crystal	symmetry	method	remark	result
Sr3Al2Ge4	C2/m	r2SCAN with spin–orbit coupling	The undoped crystal's own electrons and holes change the coefficient by 10 μV/K or more up to 10¹⁹ per cm³ at 300 K, up to 10²⁰ at 600 K and up to 10²⁰ at 900 K, and the second set's often at heavier doping and lower temperature too. Those values, of which some even have their sign reversed, hang on the overlap, and on giving electrons and holes the same relaxation time. r2SCAN can close a real gap. HSE06 gives these bands no gap	undoped Seebeck coefficient (300 K) 3 μV/K; undoped Seebeck coefficient (600 K) -5 μV/K; undoped Seebeck coefficient (900 K) -16 μV/K
Bi2AsS2	C2/m	HSE06 with spin–orbit coupling	-	undoped Seebeck coefficient (best conducting, 300 K) -91 μV/K; undoped Seebeck coefficient (best conducting, 600 K) -120 μV/K; undoped Seebeck coefficient (best conducting, 900 K) -138 μV/K; undoped Seebeck coefficient (second, 300 K) 156 μV/K; undoped Seebeck coefficient (second, 600 K) 129 μV/K; undoped Seebeck coefficient (second, 900 K) 122 μV/K
HfGeTe	P4/nmm	r2SCAN with spin–orbit coupling	The undoped crystal's own electrons and holes change the coefficient by 10 μV/K or more up to 10²¹ per cm³ at 300 K, up to 10²¹ at 600 K and up to 10²¹ at 900 K, and the second set's often at heavier doping and lower temperature too. Those values, of which some even have their sign reversed, hang on the overlap, and on giving electrons and holes the same relaxation time. r2SCAN can close a real gap. HSE06 gives these bands no gap	undoped Seebeck coefficient (600 K) -5 μV/K; undoped Seebeck coefficient (900 K) -1 μV/K
Li4Ba3Sn8	C2/m	HSE06 with spin–orbit coupling	-	undoped Seebeck coefficient (300 K) -40 μV/K; undoped Seebeck coefficient (600 K) -53 μV/K; undoped Seebeck coefficient (900 K) -48 μV/K
ScSbTe3	Pnma	r2SCAN with spin–orbit coupling	The undoped crystal's own electrons and holes change the coefficient by 10 μV/K or more up to 10¹⁸ per cm³ at 600 K and up to 10¹⁹ at 900 K, and the second set's often at heavier doping and lower temperature too. Those values hang on the gap, and on giving electrons and holes the same relaxation time. r2SCAN usually makes a gap too narrow. HSE06 gives these bands a gap of 0.95 eV	undoped Seebeck coefficient (a, 600 K) 142 μV/K; undoped Seebeck coefficient (a, 900 K) 22 μV/K; undoped Seebeck coefficient (b, 600 K) -129 μV/K; undoped Seebeck coefficient (b, 900 K) -34 μV/K; undoped Seebeck coefficient (c, 600 K) -107 μV/K; undoped Seebeck coefficient (c, 900 K) -79 μV/K
InAsS	P21/m	HSE06 with spin–orbit coupling	-	undoped Seebeck coefficient (best conducting, 600 K) 71 μV/K; undoped Seebeck coefficient (best conducting, 900 K) 67 μV/K
AZTS	I-42m	r2SCAN with spin–orbit coupling	The undoped crystal's own electrons and holes change the coefficient by 10 μV/K or more up to 10¹⁸ per cm³ at 600 K and up to 10¹⁹ at 900 K, and the second set's often at heavier doping and lower temperature too. Those values, of which some even have their sign reversed, hang on the gap, and on giving electrons and holes the same relaxation time. r2SCAN usually makes a gap too narrow. HSE06 gives these bands a gap of 1.34 eV	undoped Seebeck coefficient (600 K) -388 μV/K; undoped Seebeck coefficient (900 K) -265 μV/K
CuHg2AlTe4	Pmn21	HSE06 with spin–orbit coupling	-	undoped Seebeck coefficient (a, 900 K) -296 μV/K; undoped Seebeck coefficient (b, 600 K) -506 μV/K; undoped Seebeck coefficient (b, 900 K) -343 μV/K; undoped Seebeck coefficient (c, 600 K) -594 μV/K; undoped Seebeck coefficient (c, 900 K) -386 μV/K